Simulation summary

Y₆WO₁₂ (0001) surface (R3̄, No. 148) by DD-RSH-CAM, as a correction to r²SCAN+rVV10 -> surface DD-RSH-CAM ionization potential 7.88 eV, surface electron affinity (EA) from the DD-RSH-CAM hybrid functional 2.14 eV